DFT results

With HSE06+MBD-FI (on r²SCAN+rVV10's structures), we obtain for Bi2Pb2Te2Se3 [P-3m1] (scheme: MBD-FI, parts: layers) a HSE06+MBD-FI exfoliation energy of 14.2 meV/Å².